Within HSE06 + spin-orbit coupling, holes in Al2SnS4 (Cccm) is found to have a maximum PF/τ at 300 K of 8.3 ×10¹⁰ W/(m K² s), a maximum PF/τ at 600 K of 20 ×10¹⁰ W/(m K² s) and a maximum PF/τ at 900 K of 30 ×10¹⁰ W/(m K² s).
Within HSE06 + spin-orbit coupling, holes in InSiTe (R-3m) is found to have a maximum PF/τ at 300 K of 3.7 ×10¹⁰ W/(m K² s), a maximum PF/τ at 600 K of 9.6 ×10¹⁰ W/(m K² s) and a maximum PF/τ at 900 K of 17 ×10¹⁰ W/(m K² s).
Within HSE06 + spin-orbit coupling, electrons in NaSCN·2H2O (C2/c) is found to have a max. power factor/τ (Seebeck magnitude ≥ 100 μV/K, T = 300 K) of 3.9 ×10¹⁰ W/(m K² s).
Within r²SCAN + spin-orbit coupling, holes in DyPdSb (P6_3mc) (remark: The undoped crystal's own electrons and holes change the coefficient by 10 μV/K or more up to 10²⁰ per cm³ at 300 K, up to 10²⁰ at 600 K and up to 10²⁰ at 900 K, and the second set's often at heavier doping and lower temperature too. Those values, of which some even have their sign reversed, hang on the overlap, and on giving electrons and holes the same relaxation time. In the DFT code and without spin-orbit coupling, HSE06 gives these bands no gap) is found to have a maximum PF/τ at 300 K of 1.2 ×10¹⁰ W/(m K² s), a maximum PF/τ at 600 K of 6.0 ×10¹⁰ W/(m K² s) and a maximum PF/τ at 900 K of 14 ×10¹⁰ W/(m K² s).
Within HSE06 + spin-orbit coupling, holes in SnSi2O6 (C2/c) is found to have a maximum PF/τ at 300 K of 13 ×10¹⁰ W/(m K² s), a maximum PF/τ at 600 K of 22 ×10¹⁰ W/(m K² s) and a maximum PF/τ at 900 K of 24 ×10¹⁰ W/(m K² s).
Holes in Ba3SeS2 (Immm) was studied in HSE06 + spin-orbit coupling, where its maximum PF/τ at 300 K equals 22 ×10¹⁰ W/(m K² s), its maximum PF/τ at 600 K equals 48 ×10¹⁰ W/(m K² s) and its maximum PF/τ at 900 K equals 65 ×10¹⁰ W/(m K² s).
Within HSE06 + spin-orbit coupling, electrons in TaGa3 (I4/mmm) is found to have a maximum PF/τ at 300 K of 3.1 ×10¹⁰ W/(m K² s), a maximum PF/τ at 600 K of 13 ×10¹⁰ W/(m K² s) and a maximum PF/τ at 900 K of 28 ×10¹⁰ W/(m K² s).
Electrons in ordered ZnSiSb0.5As1.5 (C2) was studied in r²SCAN + spin-orbit coupling, where its max. power factor/τ (Seebeck magnitude ≥ 100 μV/K, T = 300 K) equals 4.4 ×10¹⁰ W/(m K² s) and its max. power factor/τ (Seebeck magnitude ≥ 100 μV/K, T = 600 K) equals 48 ×10¹⁰ W/(m K² s).